{"compound": "TlPd3Cs2S2", "space_group": "P-3m1, trigonal", "method": "r2SCAN", "unit-cell volume (8 atoms) [Å³]": 246.2}
{"compound": "AlGa2In3As6", "space_group": "C222, orthorhombic", "method": "r2SCAN", "unit-cell volume (24 atoms) [Å³]": 612.3}
{"compound": "Ru3Ti", "space_group": "Pm-3m, cubic", "method": "r²SCAN-L", "unit-cell volume [Å³]": 56.93, "number of formula units Z": 1}
{"compound": "LuLaO3", "space_group": "R-3, rhombohedral", "method": "GAM", "unit-cell volume (hexagonal axes) [Å³]": 487.6, "number of formula units Z": 6}
{"compound": "ZnSbCl7", "space_group": "P21/c", "method": "r²SCAN+rVV10", "unit-cell volume (Z = 4) [Å³]": 949.3}
{"compound": "Y2Ru2O7", "space_group": "Fd-3m", "method": "r2SCAN", "unit-cell volume [Å³]": 1050, "number of atoms in the cell": 88, "volume per atom [Å³]": 11.93}
{"compound": "FeO2H", "space_group": "Fdd2, orthorhombic", "method": "r²SCAN+U", "unit-cell volume [Å³]": 528.0, "number of formula units Z": 16, "volume per atom [Å³]": 8.250}
{"compound": "Sn3MgC4N8", "space_group": "R-3m, rhombohedral", "method": "PET-MAD-S 1.6 (machine-learned potential)", "unit-cell volume (hexagonal axes) [Å³]": 711.6, "number of formula units Z": 3, "volume per atom [Å³]": 14.82}
{"compound": "Sn2Nb8Ge", "space_group": "C2/m, monoclinic", "method": "r2SCAN", "unit-cell volume (22 atoms) [Å³]": 403.9}
{"compound": "TlCuSSe", "space_group": "I2_12_12_1, orthorhombic", "method": "r2SCAN", "unit-cell volume (Z = 4) [Å³]": 383.1}
{"compound": "WC-type VN", "space_group": "P-6m2", "method": "r2SCAN", "unit-cell volume (2 atoms) [Å³]": 16.98, "volume per atom [Å³]": 8.490}
{"compound": "AlInPSb", "space_group": "Pmc2_1, orthorhombic", "method": "HISS+SOC", "unit-cell volume [Å³]": 214.0, "number of formula units Z": 2}